r2SCAN+rVV10 predicts that AmBrCl [Pnma] has an E_form of -2.38 eV per atom.

PBEsol gives ordered Ba₀.₅Sr₀.₅WO₄ [I4̄m2] an E_form of -2.66 eV per atom.